Ti (Fm-3m, No. 225) / DFT (LDA) / conventional cell volume: 64.23 Å³ / number of atoms in the cell: 4
RbLiSe (P4/nmm, No. 129) / r2SCAN+rVV10 / volume of the conventional unit cell (Z = 2): 155.9 Å³
AlB4P5 (R3m, No. 160) / PET-OMat-S (machine-learned potential) / unit cell volume (hexagonal axes): 396.9 Å³ / number of formula units Z: 3 / volume per atom: 13.23 Å³
C15 TaV2 (Fd-3m) / optB88-vdW / unit cell volume (Z = 8): 362.2 Å³ / volume per atom: 15.09 Å³
HfZrSe2Te2 (P2/m, No. 10) / r2SCAN+D3(BJ) / conventional cell volume: 170.3 Å³ / number of formula units Z: 1 / volume per atom: 28.39 Å³
AlB6N4P3 (R3m, No. 160) / DFT-HSE06 / unit cell volume (hexagonal axes): 377.8 Å³ / number of formula units Z: 3 / volume per atom: 8.995 Å³
In4N2PAs (Pm) / DFT-r2SCAN / unit-cell volume (Z = 1): 167.4 Å³
LiBePS4 (I-4) / DFT-PBE / unit cell volume: 273.6 Å³ / number of formula units Z: 2
GaAlSe2 (I4/mcm, No. 140) / DFT-PBEsol / volume of the conventional unit cell (16 atoms): 356.2 Å³ / volume per atom: 22.26 Å³
Ta5RuRh4 (P4/mmm) / DFT-r2SCAN / unit cell volume: 156.7 Å³ / number of formula units Z: 1
PbTeO3 (R3m, No. 160) / DFT-HSE06 / volume of the unit cell (hexagonal axes, Z = 3): 358.1 Å³
Li5Nd4LuSe2S8 (P1, No. 1) / DFT-r2SCAN / volume of the unit cell: 485.2 Å³ / number of atoms in the cell: 20 / volume per atom: 24.26 Å³
AgInTe2 (P-4m2, No. 115) / r2SCAN+rVV10 / cell volume (4 atoms): 133.9 Å³ / volume per atom: 33.47 Å³
CuAlO2 (R-3m) / DFT-r2SCAN / cell volume (hexagonal axes): 110.8 Å³ / number of formula units Z: 3 / volume per atom: 9.230 Å³
Ti3Ru (Immm) / DFT-r2SCAN / cell volume V (Z = 2): 125.4 Å³
PbAl2ZrO6 (R32, No. 155) / MACE-MPA-0 (machine-learned potential) / conventional cell volume (hexagonal axes, Z = 3): 326.3 Å³
Cd2MnSe3 (P63mc, No. 186) / DFT-PBEsol (remark: not the ground state) / unit-cell volume (12 atoms): 322.3 Å³
Sr2HfZrO6 (C2/m, No. 12) / DFT-PBEsol / unit-cell volume: 272.0 Å³ / number of formula units Z: 2 / volume per atom: 13.60 Å³
Ca2NF (Fd-3m, No. 227) / r2SCAN+D3(BJ) / unit cell volume (Z = 16): 962.8 Å³
NaBeP (P63/mmc, No. 194) / DFT-r2SCAN / unit-cell volume (6 atoms): 102.4 Å³
TiIr3O8 (P2/m) / vdW-DF2 / volume of the conventional unit cell: 138.4 Å³ / number of formula units Z: 1
thortveitite-type Cd2V2O7 / DFT-PBEsol / volume of the conventional unit cell (Z = 2): 309.0 Å³
La4Ir (I41/amd, No. 141) / optB86b-vdW / conventional cell volume: 668.8 Å³ / number of atoms in the cell: 20
La2AgAu (Pmn21, No. 31) / DFT-r2SCAN / cell volume: 224.1 Å³ / number of atoms in the cell: 8